Simulation summary

crystal; symmetry; functional; unit cell volume (hexagonal axes) [Å³]; number of formula units Z
Cr6SnSi; R-3; PET-OMat-S (machine-learned potential); 304.1; 3